Calculated properties

## TiTaCo3Ag (space group R3m)
PBEsol+DMFT results
electronic specific heat coefficient: 51.516 mJ/(mol K²)

## tetragonal Sn₂Mg₄Ba (space group P4₂/mnm)
r2SCAN results
hull distance: 19 meV/atom
crystal binding energy relative to isolated atoms: 2.60 eV/atom
DOS at the Fermi level: 0.40 per eV per atom
unrenormalised electronic heat capacity coefficient: 6.51 mJ/(mol K²)
D_calc: 4.06 g/cc
formation energy per atom including spin-orbit coupling: -0.398 eV/atom